DFT-PBEsol gives GeO4Ti in Cmmm, no. 65 a volume of the unit cell (Z = 2) of 119.1 Å³. DFT (r2SCAN) gives Rh3CoCu6Al2 in Cm a volume of the unit cell of 299.4 Å³ and a number of atoms in the cell of 24. r²SCAN+rVV10 gives In3S2Se2 in C2/m, no. 12 a volume of the unit cell of 329.1 Å³, a number of formula units Z of 2 and a volume per atom of 23.51 Å³. rev-vdW-DF2 predicts that Hf2NbSe6 in C2/m, no. 12 has a volume of the unit cell (Z = 2) of 437.0 Å³. DFT-PBEsol gives In2GaS in Cmcm a volume of the unit cell (Z = 4) of 351.0 Å³. DFT (r2SCAN) predicts that HfO2Se2Zr in P2_1, no. 4 has a volume of the unit cell of 197.8 Å³, a number of atoms in the cell of 12 and a volume per atom of 16.48 Å³. DFT (r2SCAN) gives Ag4AsHg4O16V3 in C2, no. 5 a volume of the unit cell (56 atoms) of 809.8 Å³ and a volume per atom of 14.46 Å³. DFT (LDA) gives Se2Si in P-3m1, no. 164 a volume of the unit cell (Z = 1) of 61.52 Å³ and a volume per atom of 20.51 Å³. PET-OMat-S (machine-learned potential) predicts that La2LiMgRu2Si4 in C222, no. 21 has a volume of the unit cell of 369.7 Å³ and a number of atoms in the cell of 20. DFT (r2SCAN) predicts that CrO6Y2 in P4_2/nnm, no. 134 has a volume of the unit cell of 243.4 Å³ and a number of formula units Z of 2. DFT-PBEsol gives TiAl in P-6m2 a volume of the unit cell of 32.43 Å³ and a number of formula units Z of 1. PET-OMat-S (machine-learned potential) gives Cd5O6Zn in R32, no. 155 a volume of the unit cell (hexagonal axes) of 555.1 Å³ and a number of atoms in the cell of 36. DFT (r2SCAN) predicts that LaTiGe3 in P63/mmc has a volume of the unit cell (10 atoms) of 204.3 Å³. DFT (r2SCAN) gives GeNi4P in Pmc2_1, no. 26 a volume of the unit cell of 137.6 Å³, a number of formula units Z of 2 and a volume per atom of 11.47 Å³. r²SCAN+rVV10 predicts that Li2SrI4 in C2/m has a volume of the unit cell (14 atoms) of 532.0 Å³. AM05 predicts that GeTe2 in I4/mcm, no. 140 has a volume of the unit cell of 331.6 Å³, a number of atoms in the cell of 12 and a volume per atom of 27.64 Å³. DFT (r2SCAN) predicts that Pd2S in Pn-3m has a volume of the unit cell (Z = 2) of 131.2 Å³. EAM (force field) gives L12 FePt3 (remark: not the ground state) a volume of the unit cell (Z = 1) of 55.68 Å³. PET-OMAD-S (machine-learned potential) gives Nb2V3Al in R-3m a volume of the unit cell (hexagonal axes) of 267.5 Å³ and a number of formula units Z of 3. DFT (r2SCAN) predicts that H2TcTi2 in I4/mmm, no. 139 has a volume of the unit cell (Z = 2) of 102.3 Å³ and a volume per atom of 10.23 Å³. PET-OMat-S (machine-learned potential) predicts that Li3NaS4Ti in P-43m, no. 215 has a volume of the unit cell of 208.5 Å³ and a number of atoms in the cell of 9. DFT-PBE gives Ta4WRe5 in R-3m a volume of the unit cell (hexagonal axes) of 487.5 Å³ and a number of formula units Z of 3. PET-OMAD-S (machine-learned potential) gives AsP2Sb3Y6 in Cm, no. 8 a volume of the unit cell (Z = 2) of 609.8 Å³ and a volume per atom of 25.41 Å³. DFT-PBE gives B6MoSc2 in R-3m, no. 166 a volume of the unit cell (hexagonal axes, Z = 3) of 251.9 Å³ and a volume per atom of 9.330 Å³. DFT (LDA) predicts that Al3InP3Sb in P3m1, no. 156 has a volume of the unit cell of 184.7 Å³ and a number of formula units Z of 1. MACE-MPA-0 (machine-learned potential) predicts that O2Zr in C2/m, no. 12 has a volume of the unit cell (24 atoms) of 369.8 Å³. DFT (r2SCAN) gives Magnéli phase O9V5 a volume of the unit cell (28 atoms) of 279.2 Å³. DFT (r2SCAN) predicts that Mg3Zn3Al4N8 in C2 has a volume of the unit cell of 401.5 Å³ and a number of formula units Z of 2. PBE+U predicts that Eu3Ga3Ho5Mn in P6_3mc, no. 186 has a volume of the unit cell (24 atoms) of 659.0 Å³. DFT-PBEsol gives FeNb3 in P4/mmm, no. 123 a volume of the unit cell of 62.16 Å³ and a number of formula units Z of 1. DFT-PBEsol gives Al2AsSb in R-3m, no. 166 a volume of the unit cell (hexagonal axes) of 644.0 Å³ and a number of formula units Z of 6. DFT (r2SCAN) predicts that BiCuSe2 in R-3m, no. 166 has a volume of the unit cell (hexagonal axes) of 269.0 Å³ and a number of formula units Z of 3.